Computed values

| Compound | Space group | lab value | Functional | Phonon entropy S$_{ph}$(50 K) [J/(mol K)] | Phonon entropy S$_{ph}$(100 K) [J/(mol K)] | Phonon entropy S$_{ph}$(200 K) [J/(mol K)] | Phonon entropy S$_{ph}$(298 K) [J/(mol K)] | Phonon entropy S$_{ph}$(600 K) [J/(mol K)] | Phonon entropy S$_{ph}$(1000 K) [J/(mol K)] |
|---|---|---|---|---|---|---|---|---|---|
| Ca$_4$Al$_2$Si$_2$O$_{11}$ | C2 | - | r2SCAN | 11 | 63 | 196 | 315 | 585 | 811 |
| LaHfTaO$_6$ | P$\bar{3}$1c | - | r2SCAN | 20.7 | 59.4 | 135.0 | 198.0 | 333.9 | 443.7 |
| monoclinic ferroelectric Sn$_2$P$_2$S$_6$ | - | - | r²SCAN+rVV10 | 47 | 118 | 231 | 313 | 474 | 598 |
| Gd$_3$(BO$_3$)$_2$F$_3$ | C2/c | - | r2SCAN | 20 | 73 | 183 | 274 | 472 | 636 |
| Sr$_6$(BP$_4$O$_{16}$)(PO$_4$) | I$\bar{4}$c2 | - | r2SCAN | 58 | 192 | 432 | 627 | 1059 | 1430 |
| MnInAlTe$_4$ | I$\bar{4}$ | - | r²SCAN+rVV10 | 56.7 | 128.1 | 227.5 | 292.6 | 411.6 | 499.8 |
| Cu$_3$TaTeS$_3$ | R3m | - | r2SCAN | 33.6 | 95.2 | 196.8 | 267.2 | 400.0 | 500.8 |
| tetragonal Mo2EuTlO8 | P4/nnc, no. 126 | - | r2SCAN | 47 | 114 | 228 | 313 | 492 | 637 |
| Bi$_4$VTe$_7$ | P$\bar{3}$m1 | - | r²SCAN+rVV10 | 121 | 274 | 464 | 580 | 787 | 940 |
| AgGaTe2 | I-42d | standard entropy = 186.8 J/(mol K) (298 K, EMF) | r²SCAN+rVV10 | 36.8 | 80.4 | 140.0 | 178.0 | 246.4 | 297.2 |
| In$_6$Se$_3$S$_2$ | R$\bar{3}$m | - | r²SCAN+rVV10 | 91 | 218 | 386 | 491 | 680 | 820 |
| Ba$_4$B$_2$ON$_4$ | Cmce | - | r2SCAN | 43 | 118 | 234 | 316 | 478 | 609 |